Crystal & Symmetry & Theory & Remark & Result \\
\hline
tetragonal Sc$_{2}$FeIr & P4/mmm, tetragonal & PBEsol & - & volume of the unit cell 62.12 Å³; number of atoms in the cell 4 \\
In3VO6 & R-3 & r2SCANh & - & volume of the unit cell (hexagonal axes) 736.2 Å³; number of atoms in the cell 60; volume per atom 12.27 Å³ \\
HgCd2 & P63/mmc & r2SCAN+rVV10 & - & volume of the unit cell 133.3 Å³; number of formula units Z 2 \\
Y3InS6 & R3 & WC & - & volume of the unit cell (hexagonal axes) 717.6 Å³; number of atoms in the cell 30 \\
tetragonal CsRhAgAs & P4/nmm, tetragonal & r2SCAN & - & volume of the unit cell (Z = 2) 217.0 Å³ \\
monoclinic HgGa$_{2}$Te$_{2}$S$_{2}$ & C2, monoclinic & r2SCAN+rVV10 & - & volume of the unit cell (Z = 2) 380.2 Å³ \\
trigonal LuAgZnP$_{2}$ & P3m1, trigonal & PET-MAD-S 1.6 (machine-learned potential) & - & volume of the unit cell (Z = 1) 93.22 Å³; volume per atom 18.64 Å³ \\
trigonal TiSn$_{2}$Te$_{6}$ & P$\bar{3}$1m, trigonal & rVV10 & doubtful: it relaxed to a cell whose proportions differ from the given one's by over 8% & volume of the unit cell (Z = 1) 287.1 Å³; volume per atom 31.90 Å³ \\
tetragonal ScPt$_{5}$Sb & P4/mmm, tetragonal & HSE06 & - & volume of the unit cell 120.1 Å³; number of atoms in the cell 7; volume per atom 17.15 Å³ \\
orthorhombic Pt$_{4}$Zn$_{3}$Au & Fmm2, orthorhombic & r2SCAN & - & volume of the unit cell (Z = 4) 479.2 Å³; volume per atom 14.97 Å³ \\
monoclinic Ge$_{4}$SeTe$_{3}$ & P2/c, monoclinic & PBEsol & - & volume of the unit cell 395.0 Å³; number of formula units Z 2 \\
cubic ZrFe$_{4}$Ir & F$\bar{4}$3m, cubic & r2SCAN & - & volume of the unit cell (24 atoms) 328.3 Å³; volume per atom 13.68 Å³ \\
TbCu4Ag & F-43m & r2SCAN & - & volume of the unit cell (Z = 4) 355.2 Å³ \\
tetragonal Ru$_{3}$Co$_{2}$ & I4/mmm, tetragonal & r2SCAN & doubtful: it relaxed to a cell whose proportions differ from the given one's by over 8% & volume of the unit cell 126.8 Å³; number of formula units Z 2 \\
GeSn4C & P3m1 & r2SCAN & - & volume of the unit cell (6 atoms) 159.1 Å³ \\
monoclinic LiAgAsCl$_{6}$ & C2, monoclinic & PBEsol & - & volume of the unit cell 448.5 Å³; number of formula units Z 2; volume per atom 24.92 Å³ \\